Computed values

r2SCAN+rVV10 run on ZnTc2O8 (P-3m1) finished: electron DOS effective mass = 12 m₀, effective density of states in the conduction band at 300 K = 1e+21 cm⁻³, splitting between the lowest and second-lowest conduction bands = 0.00 eV, effective mass (holes) = 3.2 m₀, m*_DOS,h = 7.5 m₀, valence band effective density of states Nv at 300 K = 5.2e+20 cm⁻³
DFT-r2SCAN run on tetragonal LiAgIn2S4 (I-4, #82) finished: electron DOS effective mass = 0.23 m₀, effective density of states in the conduction band at 300 K = 2.8e+18 cm⁻³, splitting between the lowest and second-lowest conduction bands = 1.78 eV, effective mass (holes) = 1.4 m₀, m*_DOS,h = 3.9 m₀, valence band effective density of states Nv at 300 K = 1.9e+20 cm⁻³
r2SCAN+rVV10 run on Th3P4-type Th3As4 finished: electron DOS effective mass = 0.52 m₀, effective density of states in the conduction band at 300 K = 9.5e+18 cm⁻³, splitting between the lowest and second-lowest conduction bands = 0.00 eV, effective mass (holes) = 0.74 m₀, m*_DOS,h = 6.0 m₀, valence band effective density of states Nv at 300 K = 3.7e+20 cm⁻³
DFT-r2SCAN run on orthorhombic BaW2O6(TeO3) (Pnma, #62) finished: electron DOS effective mass = 12 m₀, effective density of states in the conduction band at 300 K = 1e+21 cm⁻³, splitting between the lowest and second-lowest conduction bands = 0.00 eV, effective mass (holes) = 6.2 m₀, m*_DOS,h = 7.3 m₀, valence band effective density of states Nv at 300 K = 5e+20 cm⁻³
r2SCAN+rVV10 run on monoclinic Rb3SmTb2S6 (C2/m, #12) finished: electron DOS effective mass = 1.3 m₀, effective density of states in the conduction band at 300 K = 3.9e+19 cm⁻³, splitting between the lowest and second-lowest conduction bands = 0.47 eV, effective mass (holes) = 0.88 m₀, m*_DOS,h = 1.8 m₀, valence band effective density of states Nv at 300 K = 5.9e+19 cm⁻³
DFT-r2SCAN run on orthorhombic NaLa2AlS5 (Cmc21, #36) finished: electron DOS effective mass = 1.3 m₀, effective density of states in the conduction band at 300 K = 3.7e+19 cm⁻³, splitting between the lowest and second-lowest conduction bands = 0.19 eV, effective mass (holes) = 0.76 m₀, m*_DOS,h = 1.0 m₀, valence band effective density of states Nv at 300 K = 2.5e+19 cm⁻³
r2SCAN+rVV10 run on rhombohedral platinum(II) bromide (R-3m, #166) finished: electron DOS effective mass = 1.5 m₀, effective density of states in the conduction band at 300 K = 4.7e+19 cm⁻³, splitting between the lowest and second-lowest conduction bands = 0.01 eV, effective mass (holes) = 13 m₀, m*_DOS,h = 8.8 m₀, valence band effective density of states Nv at 300 K = 6.5e+20 cm⁻³
DFT-r2SCAN run on orthorhombic K2BeH4 (Pnma, #62) finished: electron DOS effective mass = 1.7 m₀, effective density of states in the conduction band at 300 K = 5.6e+19 cm⁻³, splitting between the lowest and second-lowest conduction bands = 0.00 eV, effective mass (holes) = 3.1 m₀, m*_DOS,h = 5.5 m₀, valence band effective density of states Nv at 300 K = 3.2e+20 cm⁻³
r2SCAN+rVV10 run on monoclinic Rb2Ce2USe6 (C2/m, #12) finished: electron DOS effective mass = 12 m₀, effective density of states in the conduction band at 300 K = 1.1e+21 cm⁻³, separation between the lowest conduction band and the next one of the same spin = 0.06 eV, separation between Ec↑ and Ec↓ = 0.83 eV, m*_DOS,h = 14 m₀, valence band effective density of states Nv at 300 K = 1.3e+21 cm⁻³
r2SCAN+U run on triclinic BaZnCo2F8 (P-1, #2) finished: electron DOS effective mass = 0.89 m₀, effective density of states in the conduction band at 300 K = 2.1e+19 cm⁻³, separation between the lowest conduction band and the next one of the same spin = 0.28 eV, m*_DOS,h = 25 m₀, valence band effective density of states Nv at 300 K = 3.2e+21 cm⁻³, splitting between the top valence band and the next same-spin band = 0.07 eV
r2SCAN+rVV10 run on rhombohedral ordered Sr0.5Ca0.5Se (R-3m, #166) finished: electron DOS effective mass = 0.99 m₀, effective density of states in the conduction band at 300 K = 2.5e+19 cm⁻³, splitting between the lowest and second-lowest conduction bands = 2.42 eV, effective mass (holes) = 0.79 m₀, m*_DOS,h = 1.2 m₀, valence band effective density of states Nv at 300 K = 3.2e+19 cm⁻³
DFT-r2SCAN run on La3BeCrS7 (P63) finished: electron DOS effective mass = 6.1 m₀, effective density of states in the conduction band at 300 K = 3.8e+20 cm⁻³, separation between the lowest conduction band and the next one of the same spin = 0.00 eV, effective mass (holes) = 1.1 m₀, m*_DOS,h = 1.1 m₀, valence band effective density of states Nv at 300 K = 2.9e+19 cm⁻³
r2SCAN+rVV10 run on triclinic C8H24Cl2CuN4O8 (P-1, #2) finished: electron DOS effective mass = 10 m₀, effective density of states in the conduction band at 300 K = 7.9e+20 cm⁻³, separation between the lowest conduction band and the next one of the same spin = 3.05 eV, separation between Ec↑ and Ec↓ = 3.09 eV, effective mass (holes) = 25 m₀, m*_DOS,h = 9.4 m₀
r2SCAN+rVV10 run on triclinic C10H15N3O8 (P1, #1) finished: electron DOS effective mass = 8.9 m₀, effective density of states in the conduction band at 300 K = 6.6e+20 cm⁻³, splitting between the lowest and second-lowest conduction bands = 0.26 eV, effective mass (holes) = 8.4 m₀, m*_DOS,h = 11 m₀, valence band effective density of states Nv at 300 K = 9.3e+20 cm⁻³
DFT-r2SCAN run on orthorhombic LaZrO2N (Pnma, #62) finished: electron DOS effective mass = 0.65 m₀, effective density of states in the conduction band at 300 K = 1.3e+19 cm⁻³, splitting between the lowest and second-lowest conduction bands = 0.24 eV, effective mass (holes) = 0.90 m₀, m*_DOS,h = 6.9 m₀, valence band effective density of states Nv at 300 K = 4.5e+20 cm⁻³
DFT-r2SCAN run on orthorhombic ZnScInS4 (Imma, #74) finished: electron DOS effective mass = 0.51 m₀, effective density of states in the conduction band at 300 K = 9.2e+18 cm⁻³, splitting between the lowest and second-lowest conduction bands = 0.16 eV, effective mass (holes) = 0.74 m₀, m*_DOS,h = 1.5 m₀, valence band effective density of states Nv at 300 K = 4.7e+19 cm⁻³
r2SCAN+rVV10 run on triclinic C13H9ClO2 (P-1, #2) finished: electron DOS effective mass = 6.2 m₀, effective density of states in the conduction band at 300 K = 3.9e+20 cm⁻³, splitting between the lowest and second-lowest conduction bands = 0.01 eV, effective mass (holes) = 11 m₀, m*_DOS,h = 11 m₀, valence band effective density of states Nv at 300 K = 8.6e+20 cm⁻³
DFT-r2SCAN run on tetragonal Tm10S19 (P42/n, #86) finished: electron DOS effective mass = 0.40 m₀, effective density of states in the conduction band at 300 K = 6.4e+18 cm⁻³, splitting between the lowest and second-lowest conduction bands = 0.33 eV, effective mass (holes) = 1.3 m₀, m*_DOS,h = 4.4 m₀, valence band effective density of states Nv at 300 K = 2.3e+20 cm⁻³
DFT-r2SCAN run on double perovskite NaLa2RuO6 finished: electron DOS effective mass = 4.3 m₀, effective density of states in the conduction band at 300 K = 2.3e+20 cm⁻³, separation between the lowest conduction band and the next one of the same spin = 0.10 eV, effective mass (holes) = 5.7 m₀, m*_DOS,h = 5.4 m₀, valence band effective density of states Nv at 300 K = 3.1e+20 cm⁻³
r2SCAN+rVV10 run on orthorhombic RbNdMnTe3 (Cmcm, #63) finished: electron DOS effective mass = 2.6 m₀, effective density of states in the conduction band at 300 K = 1.1e+20 cm⁻³, separation between the lowest conduction band and the next one of the same spin = 0.00 eV, effective mass (holes) = 1.2 m₀, m*_DOS,h = 2.0 m₀, valence band effective density of states Nv at 300 K = 6.9e+19 cm⁻³
DFT-r2SCAN run on monoclinic NaZn(CO3)(OH) (Pc, #7) finished: electron DOS effective mass = 0.53 m₀, effective density of states in the conduction band at 300 K = 9.6e+18 cm⁻³, splitting between the lowest and second-lowest conduction bands = 1.45 eV, effective mass (holes) = 2.9 m₀, m*_DOS,h = 4.3 m₀, valence band effective density of states Nv at 300 K = 2.3e+20 cm⁻³
r2SCAN+U run on trigonal SrNiOsO6 (P312, #149) finished: electron DOS effective mass = 0.47 m₀, effective density of states in the conduction band at 300 K = 8e+18 cm⁻³, separation between the lowest conduction band and the next one of the same spin = 0.62 eV, separation between Ec↑ and Ec↓ = 0.14 eV, effective mass (holes) = 3.2 m₀, m*_DOS,h = 3.2 m₀
r2SCAN+rVV10 run on Cs3Hg2Br7 (Cmmm) finished: electron DOS effective mass = 0.27 m₀, effective density of states in the conduction band at 300 K = 3.6e+18 cm⁻³, splitting between the lowest and second-lowest conduction bands = 1.69 eV, effective mass (holes) = 0.94 m₀, m*_DOS,h = 3.1 m₀, valence band effective density of states Nv at 300 K = 1.4e+20 cm⁻³
r2SCAN+rVV10 run on monoclinic P4N4F8 (P21/c, #14) finished: electron DOS effective mass = 0.60 m₀, effective density of states in the conduction band at 300 K = 1.2e+19 cm⁻³, splitting between the lowest and second-lowest conduction bands = 0.59 eV, effective mass (holes) = 5.4 m₀, m*_DOS,h = 11 m₀, valence band effective density of states Nv at 300 K = 8.9e+20 cm⁻³
DFT-r2SCAN run on orthorhombic Ca2BN2F (Pnma, #62) finished: electron DOS effective mass = 1.5 m₀, effective density of states in the conduction band at 300 K = 4.8e+19 cm⁻³, splitting between the lowest and second-lowest conduction bands = 0.00 eV, effective mass (holes) = 1.3 m₀, m*_DOS,h = 1.3 m₀, valence band effective density of states Nv at 300 K = 3.9e+19 cm⁻³
DFT-r2SCAN run on Ag2Nb4O11 (R3c) finished: electron DOS effective mass = 6.4 m₀, effective density of states in the conduction band at 300 K = 4.1e+20 cm⁻³, splitting between the lowest and second-lowest conduction bands = 0.00 eV, effective mass (holes) = 6.3 m₀, m*_DOS,h = 13 m₀, valence band effective density of states Nv at 300 K = 1.2e+21 cm⁻³
r2SCAN+rVV10 run on Hg3ZnS4 (P-43m) finished: electron DOS effective mass = 0.057 m₀, effective density of states in the conduction band at 300 K = 3.4e+17 cm⁻³, splitting between the lowest and second-lowest conduction bands = 2.72 eV, effective mass (holes) = 0.86 m₀, m*_DOS,h = 2.5 m₀, valence band effective density of states Nv at 300 K = 9.6e+19 cm⁻³
DFT-r2SCAN run on BaNiScS3 (P-1) finished: electron DOS effective mass = 7.4 m₀, effective density of states in the conduction band at 300 K = 5.1e+20 cm⁻³, separation between the lowest conduction band and the next one of the same spin = 0.00 eV, effective mass (holes) = 1.9 m₀, m*_DOS,h = 2.7 m₀, valence band effective density of states Nv at 300 K = 1.1e+20 cm⁻³
DFT-r2SCAN run on orthorhombic Sr2YInS5 (Cmc21, #36) finished: electron DOS effective mass = 0.44 m₀, effective density of states in the conduction band at 300 K = 7.2e+18 cm⁻³, splitting between the lowest and second-lowest conduction bands = 0.25 eV, effective mass (holes) = 1.7 m₀, m*_DOS,h = 1.6 m₀, valence band effective density of states Nv at 300 K = 5.3e+19 cm⁻³
DFT-r2SCAN run on TlBa2AcF8 (I-4m2) finished: electron DOS effective mass = 5.5 m₀, effective density of states in the conduction band at 300 K = 3.2e+20 cm⁻³, splitting between the lowest and second-lowest conduction bands = 0.60 eV, effective mass (holes) = 4.4 m₀, m*_DOS,h = 7.0 m₀, valence band effective density of states Nv at 300 K = 4.6e+20 cm⁻³
r2SCAN+rVV10 run on Li2PaBr6 (P-31c) finished: electron DOS effective mass = 12 m₀, effective density of states in the conduction band at 300 K = 1e+21 cm⁻³, separation between the lowest conduction band and the next one of the same spin = 0.00 eV, separation between Ec↑ and Ec↓ = 0.41 eV, m*_DOS,h = 28 m₀, valence band effective density of states Nv at 300 K = 3.7e+21 cm⁻³
DFT-r2SCAN run on trigonal MgRhPuO6 (P-31c, #163) finished: electron DOS effective mass = 13 m₀, effective density of states in the conduction band at 300 K = 1.2e+21 cm⁻³, separation between the lowest conduction band and the next one of the same spin = 0.07 eV, effective mass (holes) = 3.2 m₀, m*_DOS,h = 5.6 m₀, valence band effective density of states Nv at 300 K = 3.4e+20 cm⁻³